First-principles data

At the DFT-PBEsol level, InGa3AlAs5 [Imm2, #44] shows a unit cell volume of 475.7 Å³, a number of formula units Z of 2 and a volume per atom of 23.79 Å³.
According to DFT-PBEsol, MgZnSc4Se8 [F-43m, #216] has a unit cell volume (56 atoms) of 1329 Å³.
At the DFT-r2SCAN level, HfSiO4 (hafnium orthosilicate) [P-3m1, #164] shows a unit cell volume (12 atoms) of 265.7 Å³.
According to PET-MAD-S 1.6 (machine-learned potential), BaIrP [Cmce] has a unit cell volume (Z = 8) of 592.6 Å³.
According to DFT-r2SCAN, Hf8ON2 [C2/m, #12] has a unit cell volume of 367.0 Å³ and a number of atoms in the cell of 22.
According to optB88-vdW, Al2NP [P3m1] has a unit cell volume (4 atoms) of 61.05 Å³.
At the PET-OMAD-S (machine-learned potential) level, YScN2 [P3m1, #156] shows a unit cell volume (Z = 1) of 60.26 Å³ and a volume per atom of 15.06 Å³.
According to DFT-r2SCAN, CaAu3Ga2 [Cmmm, #65] has a unit cell volume (12 atoms) of 232.7 Å³.
According to DFT (LDA), KInS2 [I-4m2, #119] has a unit cell volume (8 atoms) of 195.8 Å³.
According to DFT-HSE06, Co2Rh4Ni5 [P-1, #2] (remark: doubtful) has a unit cell volume of 140.0 Å³, a number of formula units Z of 1 and a volume per atom of 12.73 Å³.
According to DFT-HSE06, KCsO [P4/nmm] has a unit cell volume of 169.2 Å³ and a number of formula units Z of 2.
At the DFT-PBEsol level, Pd2Co3In3 [P-62m, #189] shows a unit cell volume (8 atoms) of 128.0 Å³.
According to r²SCAN+U, FrFeF3 [C2/m] has a unit cell volume of 534.6 Å³, a number of atoms in the cell of 30 and a volume per atom of 17.82 Å³.
At the PET-OMAD-S (machine-learned potential) level, ScAsGa4Al2N8 [I-4m2, #119] shows a unit cell volume (32 atoms) of 381.3 Å³.
According to PET-OMAD-S (machine-learned potential), WZn6 [Fm-3m, #225] has a unit cell volume of 434.9 Å³, a number of formula units Z of 4 and a volume per atom of 15.53 Å³.
According to DFT-r2SCAN, Li3PS4 (lithium orthothiophosphate) [P6_3mc, #186] has a unit cell volume of 316.2 Å³ and a number of atoms in the cell of 16.
According to DFT-r2SCAN, YSc2GaN4 [R3m, #160] has a unit cell volume (hexagonal axes) of 279.9 Å³ and a number of formula units Z of 3.
According to r²SCAN+U, LiMnCrO3 [C2, #5] has a unit cell volume (Z = 4) of 229.0 Å³.
According to r²SCAN+D4, AlAsO3 (aluminum arsenite) [P-31m, #162] has a unit cell volume of 154.7 Å³ and a number of atoms in the cell of 10.
According to r²SCAN+D4, Li4SbS2Br3 [P2_1/m, #11] has a unit cell volume of 414.8 Å³ and a number of atoms in the cell of 20.
At the MACE-MPA-0+D3(BJ) (machine-learned potential) level, GaAl3O6 [R-3] shows a unit cell volume (hexagonal axes) of 532.8 Å³ and a number of atoms in the cell of 60.
At the DFT-r2SCAN level, LaNiO3 [P-62c, #190] shows a unit cell volume of 229.4 Å³, a number of formula units Z of 4 and a volume per atom of 11.47 Å³.
According to DFT-r2SCAN, SrYO2 [P2/m] has a unit cell volume (24 atoms) of 441.6 Å³.
At the PBEsol+D3 level, alpha-copper gallium oxide shows a unit cell volume (hexagonal axes, Z = 3) of 130.4 Å³ and a volume per atom of 10.87 Å³.